Simulation summary

With hybrid DFT (HSE06), we obtain for H on O's site in amorphous ZrO2 (mean over sites) (remark: this method failed its lab check; a learned potential made the glass; the carrier often lies away from the defect) a (+/-) CTL above the VBM of 4.63 eV and a (+/-) CTL below the CBM of 0.58 eV.
Measurements on Ga2O3 (β, C2/m) find a defect level above the valence band of 0.79 eV (film, for Zn, deep acceptor, Zn on Ga site, Mg-Zn co-doped, optical absorption). With DFT (r2SCAN), we obtain for zinc substituting for gallium in monoclinic Ga2O3 a (+/0) CTL above the VBM of -0.02 eV and a (0/-) CTL above the VBM of 0.40 eV.
With r2SCAN with HSE06 band edges, we obtain for a mercury-site vacancy in HgCuAgSiSe4 (No. 82) (remark: further charges may be stable) a (-/2-) CTL above the VBM of 0.23 eV and a (-/2-) CTL below the CBM of 0.62 eV.
With hybrid DFT (HSE06), we obtain for gadolinium substituting for silver in Ag2BaS2 (No. 164) (remark: further charges may be stable; 4f levels left out) a (2+/+) CTL above the VBM of 1.91 eV, a (2+/+) CTL below the CBM of 0.05 eV, a (+/0) CTL above the VBM of 1.95 eV and a (+/0) CTL below the CBM of 0.01 eV.
Calculations on zinc substituting for indium in CrVO4-type InPO4 with r2SCAN with HSE06 band edges (remark: further charges may be stable) yield a (0/-) CTL above the VBM of 1.49 eV and a (0/-) CTL below the CBM of 2.97 eV.
Calculations on a gallium-site vacancy in Ga2CuAgSe4 (No. 82) (Wyckoff position 2d (0, 0.5, 0.75)) with hybrid DFT (HSE06) (remark: further charges may be stable) yield a (2-/3-) CTL above the VBM of 1.01 eV and a (2-/3-) CTL below the CBM of 0.29 eV.
Calculations on a phosphorus-site vacancy in BeSiAsP (No. 24) with hybrid DFT (HSE06) yield a (+/0) CTL above the VBM of 0.88 eV, a (+/0) CTL below the CBM of 0.65 eV, a (0/-) CTL above the VBM of 1.37 eV and a (0/-) CTL below the CBM of 0.15 eV.
Calculations on scandium substituting for magnesium in Mg3As2 (No. 206) with r2SCAN with HSE06 band edges (remark: further charges may be stable) yield a (+/0) CTL above the VBM of 1.87 eV and a (+/0) CTL below the CBM of 0.18 eV.
Calculations on the oxygen self-interstitial in ScInB2O6 (No. 148) with r2SCAN with HSE06 band edges yield a (2+/+) CTL above the VBM of 0.21 eV, a (2+/+) CTL below the CBM of 5.76 eV, a (+/0) CTL above the VBM of 0.95 eV, a (+/0) CTL below the CBM of 5.03 eV, a (0/2-) CTL above the VBM of 2.65 eV and a (0/2-) CTL below the CBM of 3.32 eV.
Calculations on the scandium self-interstitial in Sc2Ni2O7 (No. 227) with hybrid DFT (HSE06) yield a (3+/2+) CTL above the VBM of 1.14 eV and a (3+/2+) CTL below the CBM of 0.86 eV.
With r2SCAN with HSE06 band edges, we obtain for Mg on Ga's site in InGa3N4 (P3m1) (site 1b at 1/3 2/3 0.26) a (0/-) CTL above the VBM of 0.13 eV and a (0/-) CTL below the CBM of 1.73 eV.
With r2SCAN+rVV10 with HSE06 band edges, we obtain for In on Cd's site in Ag2CdGeTe3Se (Cm) a (+/0) CTL above the VBM of 0.63 eV and a (+/0) CTL below the CBM of 0.01 eV.
With hybrid DFT (HSE06), we obtain for aluminum substituting for germanium in BaGeF6 (No. 166) (remark: further charges may be stable) a (0/-) CTL above the VBM of 1.46 eV and a (0/-) CTL below the CBM of 7.10 eV.
Calculations on an oxygen-site vacancy in MoDyO4Cl (No. 12) (site multiplicity 4, Wyckoff letter i, coordinates 0.46, 0, 0.2) with hybrid DFT (HSE06) (remark: further charges may be stable; 4f levels left out) yield a (2+/+) CTL above the VBM of 2.23 eV, a (2+/+) CTL below the CBM of 1.57 eV, a (+/0) CTL above the VBM of 3.32 eV and a (+/0) CTL below the CBM of 0.48 eV.
Calculations on the complex formed by magnesium substituting for gallium and an arsenic-site vacancy in zinc-blende GaAs (No. 216) with hybrid DFT (HSE06) yield a (2+/0) CTL above the VBM of 0.17 eV, a (2+/0) CTL below the CBM of 1.18 eV, a (0/-) CTL above the VBM of 1.04 eV, a (0/-) CTL below the CBM of 0.31 eV, a (-/2-) CTL above the VBM of 1.06 eV and a (-/2-) CTL below the CBM of 0.29 eV.
With r2SCAN with HSE06 band edges, we obtain for Au vacancy in Au2O3 (Fdd2) (remark: further charges may be stable) a (+/0) CTL above the VBM of 0.94 eV, a (+/0) CTL below the CBM of 1.57 eV, a (0/-) CTL above the VBM of 1.47 eV, a (0/-) CTL below the CBM of 1.05 eV, a (-/2-) CTL above the VBM of 1.90 eV and a (-/2-) CTL below the CBM of 0.62 eV.
With DD-RSH-CAM, we obtain for silicon substituting for aluminum in AlSr3P3 (No. 64) (remark: further charges may be stable) a (+/0) CTL above the VBM of 1.97 eV and a (+/0) CTL below the CBM of 0.03 eV.
With PBE0, we obtain for the complex formed by magnesium substituting for silicon and magnesium substituting for silicon in low quartz (SiO2) (remark: Mg_Si–Mg_Si(-3) may not be converged; Mg_Si–Mg_Si can rearrange into a lower defect) a (2-/3-) CTL above the VBM of 5.18 eV.
Calculations on F on O's site in cubic Y2O3 (Ia-3) with DD-RSH-CAM (remark: further charges may be stable) yield a (+/0) CTL above the VBM of 6.09 eV, a (+/0) CTL below the CBM of 0.96 eV, a (0/-) CTL above the VBM of 6.70 eV and a (0/-) CTL below the CBM of 0.35 eV.
Calculations on a selenium-site vacancy in AgRb2As3Se6 (No. 14) (4e site (0.25, 0.58, 0.96)) with hybrid DFT (HSE06) (remark: further charges may be stable) yield a (2+/0) CTL above the VBM of 0.33 eV and a (2+/0) CTL below the CBM of 1.81 eV.
Calculations on a germanium-site vacancy in RbCs2Ge2Br7 (No. 12) with r2SCAN+rVV10 with HSE06 band edges (remark: further charges may be stable) yield a (-/2-) CTL above the VBM of 0.38 eV and a (-/2-) CTL below the CBM of 1.39 eV.
With hybrid DFT (HSE06), we obtain for nitrogen substituting for oxygen in Bi2P4O13 (No. 15) (4e site (0, 0.27, 0.25)) a (+/0) CTL above the VBM of 0.58 eV, a (+/0) CTL below the CBM of 5.75 eV, a (0/-) CTL above the VBM of 1.88 eV and a (0/-) CTL below the CBM of 4.45 eV.
Calculations on hydrogen in an interstitial position in Ag2SrBaTe2F2 (No. 99) with r2SCAN with HSE06 band edges yield a (+/-) CTL above the VBM of 1.14 eV and a (+/-) CTL below the CBM of 1.14 eV.
With r2SCAN with HSE06 band edges, we obtain for manganese substituting for lithium in ilmenite-type NbLiO3 (No. 148) (remark: further charges may be stable) a (3+/2+) CTL above the VBM of 2.27 eV, a (3+/2+) CTL below the CBM of 3.23 eV, a (2+/+) CTL above the VBM of 2.66 eV, a (2+/+) CTL below the CBM of 2.84 eV, a (+/2-) CTL above the VBM of 4.62 eV and a (+/2-) CTL below the CBM of 0.87 eV.
With r2SCAN with HSE06 band edges, we obtain for chlorine substituting for oxygen in Ga2SrO4 (No. 4) (2a site at (0.34, 0.49, 0.35)) a (+/-) CTL above the VBM of 4.01 eV and a (+/-) CTL below the CBM of 0.79 eV.
Calculations on magnesium substituting for gallium in Ga2AuCuO4 (No. 187) with r2SCAN with HSE06 band edges yield a (0/-) CTL above the VBM of 0.06 eV and a (0/-) CTL below the CBM of 1.43 eV.
With hybrid DFT (HSE06), we obtain for a lattice vacancy in diamond cubic Si (remark: the host may rearrange around v_Si(-2)) a (-/2-) CTL above the VBM of 0.99 eV and a (-/2-) CTL below the CBM of 0.16 eV.
Calculations on hydrogen in an interstitial position in stannite ZnCu2SiTe4 (No. 121) with r2SCAN+rVV10 with HSE06 band edges yield a (+/-) CTL above the VBM of 0.29 eV and a (+/-) CTL below the CBM of 0.74 eV.
Calculations on chlorine substituting for oxygen in KZrHP2O8 (No. 13) (Wyckoff site 4g, x = 0.25, y = 0.29, z = 0.21) with r2SCAN with HSE06 band edges yield a (+/-) CTL above the VBM of 4.39 eV and a (+/-) CTL below the CBM of 1.79 eV.
Calculations on carbon substituting for silicon in amorphous Si40N40O20 (mean value for the sites sampled) with hybrid DFT (HSE06) (remark: this method failed its lab check in oxides; a learned potential made the glass) yield a (0/-) CTL above the VBM of 3.50 eV, a (0/-) CTL below the CBM of 1.18 eV, a (-/2-) CTL above the VBM of 2.72 eV, a (-/2-) CTL below the CBM of 1.97 eV, a (0/2-) CTL above the VBM of 3.11 eV and a (0/2-) CTL below the CBM of 1.58 eV.
Calculations on a barium-site vacancy in In2BaO4 (No. 11) with r2SCAN with HSE06 band edges yield a (-/2-) CTL above the VBM of 1.12 eV and a (-/2-) CTL below the CBM of 2.58 eV.
With r2SCAN with HSE06 band edges, we obtain for antisite aluminum on the vanadium sublattice in VAlO4 (No. 12) a (+/-) CTL above the VBM of 1.44 eV, a (+/-) CTL below the CBM of 2.44 eV, a (-/2-) CTL above the VBM of 2.34 eV and a (-/2-) CTL below the CBM of 1.53 eV.